Formula, Symmetry, Method, Result
Ga4PAs2Sb, Amm2, GFN1-xTB (tight binding), conventional cell volume 397.0 Å³; number of formula units Z 2
gold monoselenide, C2/m, LDA, conventional cell volume 168.5 Å³; number of atoms in the cell 8; volume per atom 21.06 Å³
fcc titanium, -, CHGNet 0.3.0 (machine-learned potential), conventional cell volume 69.75 Å³; number of atoms in the cell 4
Zn3Hg2S5, R3m, PET-OMat-S (machine-learned potential), cell volume (hexagonal axes) 682.6 Å³; number of formula units Z 3; volume per atom 22.75 Å³